According to PBEsol, La substituting for Ba in BaMg2Ga6 in #71 (1 in 4) has an energy of substitution of -0.2 eV. According to r2SCAN, Cd substituting for Au in Au2Cu13 in P-1 (1 in 4) has an energy of substitution of 0.4 eV. At the optB88-vdW level, Y substituting for Au in delta-AuSn in #194 (1 in 16) (remark: doubtful: it includes the strain energy of another functional's geometry) shows an energy of substitution of -0.5 eV. At the PBEsol level, S substituting for O (site 4 of 6) in Ta2GeO6 in Cc (1 in 24) shows an energy of substitution of 4.6 eV. At the r2SCAN level, Re substituting for Mn (10-fold site) in MnRhBi3 in #12 (1 in 6) (remark: doubtful) shows an energy of substitution of 3.0 eV. According to r²SCAN+D3(BJ), Ga substituting for Pt in lithium hexahydridoplatinate(IV) (Li2PtH6) in #225 (1 in 8) has an energy of substitution of 5.1 eV. According to HSE06, C substituting for N in Sc4SnBiN2 in #187 (1 in 8) has an energy of substitution of 1.8 eV.